First-principles data

Crystal	Symmetry	Theory	3p orbital population per Al atom (occupied states)	Centroid of the occupied Al 3p PDOS (E_F = 0) [eV]
hexagonal La6RhAl2	No. 189	DFT-r2SCAN	2.0	-1.17